First-principles data

RhY₂B₁₀ [Pbam, #55] was studied in r2SCAN, where its mean ε2 over 800–2500 nm (interband only, no Drude term) equals 12. Within r2SCAN, Zn₈IrMg₃ [R3m, #160] is found to have a reflectance trough wavelength of 390 nm and a reflectivity at the dip wavelength of 62 %. Rb₃CeAs₂O₈ [P3̄m1, #164] was studied in r²SCAN+U, where its energy offset ΔE to the next same-spin valence band equals 2.50 eV and its splitting between the highest spin-up and highest spin-down valence states equals 2.50 eV. VNb₃O₈ [Cm, #8] was studied in HSE06, where its volume equals 13 Å³/atom. Within r2SCAN, Ag₅As [Cmmm, #65] is found to have an average Bader charge of Ag of 0.07 e and an average Bader charge of As of -0.34 e. Within r2SCAN, Sn₆Nb₆Zr [P6/mmm, #191] is found to have a principal EFG component V_zz at the Zr site of -4.34 ×10²¹ V/m², a zirconium electric field gradient (EFG) asymmetry parameter of 0.00, an absolute value of eQV_zz/h at the zirconium nucleus of 18.5 MHz, a max. NQR freq. (Zr) of 5.54 MHz, a principal EFG component V_zz at the Nb site of -12.3 ×10²¹ V/m² and a niobium electric field gradient (EFG) asymmetry parameter of 0.81. Within HSE06, Zn₄Cd₂SOTe₄ [C2, #5] is found to have a calculated band gap E_g of 1.0 eV. Within r2SCAN, Pd₄NiFe [C2/m, #12] is found to have a shortest Ni–Pd distance of 2.57 Å and a shortest Fe–Pd distance of 2.58 Å. Al₇Mn₅Zr [Cm, #8] was studied in r2SCAN, where its zirconium 4d density of states at the Fermi energy per eV per zirconium atom equals 0.84, its manganese 3d density of states at the Fermi energy per eV per manganese atom equals 0.83 and its aluminum 3p density of states at the Fermi energy per eV per aluminum atom equals 0.22. Within LDA, Cd₆S₄SeTe [Cm, #8] (remark: doubtful: the gap is so narrow that the bands may be inverted) is found to have an electron band mass of 0.07 m_e. P-4m2 AlGaAs2(112) [zincblende (110)] on R-3m RbLaO2(10-14) was studied in r²SCAN+rVV10 with HSE06 band edges, where its hole barrier from AlGaAs₂ into RbLaO₂ equals 1.25 eV and its electron barrier from RbLaO₂ into AlGaAs₂ equals -1.74 eV. MgCu2O4 [Pmna] was studied in PET-OMAD-S (machine-learned potential) (remark: without LO-TO splitting), where its highest phonon wavenumber at q = 0 (without LO–TO splitting) equals 729 1/cm.